When tetragonal KBa<sub>2</sub>LaF<sub>8</sub> (I4/mmm) is calculated with r²SCAN, the lattice thermal conductivity along a at 300 K by the Boltzmann equation in r2SCAN is 3.05 W/(m K), the lattice thermal conductivity along b at 300 K by the Boltzmann equation in r2SCAN is 3.05 W/(m K), the lattice thermal conductivity along c at 300 K by the Boltzmann equation in r2SCAN is 4.12 W/(m K), the free path beyond which half of the heat is carried at 300 K by the Boltzmann equation in r2SCAN is 34.0 nm, the mean lattice thermal conductivity with one isotope of each element at 300 K by the Boltzmann equation in r2SCAN is 3.41 W/(m K) and the share of the heat-carrying phonons' scattering that is by four-phonon collisions at 300 K by the Boltzmann equation in r2SCAN is 8.0 %.

When tetragonal Ag<sub>2</sub>ZnGeTe<sub>4</sub> (I-4) is calculated with r2SCAN+rVV10, the lattice thermal conductivity along a at 300 K by the Boltzmann equation in r2SCAN is 1.28 W/(m K), the lattice thermal conductivity along b at 300 K by the Boltzmann equation in r2SCAN is 1.28 W/(m K), the lattice thermal conductivity along c at 300 K by the Boltzmann equation in r2SCAN is 1.21 W/(m K), the free path beyond which half of the heat is carried at 300 K by the Boltzmann equation in r2SCAN is 45.4 nm, the mean lattice thermal conductivity with one isotope of each element at 300 K by the Boltzmann equation in r2SCAN is 1.27 W/(m K) and the share of the heat-carrying phonons' scattering that is by four-phonon collisions at 300 K by the Boltzmann equation in r2SCAN is 26.6 %.